Simulation summary

compound; space group; case; method; remark; result
Cu4 Te4 Ti1; I-42m, no. 121; -; r²SCAN; -; "avg. on-site spring constant k of Cu 69 N/m; avg. on-site spring constant k of Ti 183 N/m; avg. on-site spring constant k of Te 136 N/m"
Au4 Mg1 Sc1; C2/m, no. 12; -; r²SCAN; -; "colour parameter L* 76; colour parameter a* 3; CIELAB b* (+ yellow, − blue) 7; C* 8"
HfZr2Pt4Ge2Si2; Immm; -; GGA-PBEsol; without LO-TO splitting; maximum zone-center phonon frequency (no LO-TO splitting) 375 cm⁻¹
Zn4B6O12Se; I-43m; electrons; HSE06 with spin–orbit coupling; -; "900 K Seebeck coefficient when doped to 1e+18 carriers per cubic centimeter -544 μV K⁻¹; 900 K Seebeck coefficient when doped to 1e+19 carriers per cubic centimeter -347 μV K⁻¹; 900 K Seebeck coefficient when doped to 1e+20 carriers per cubic centimeter -164 μV K⁻¹"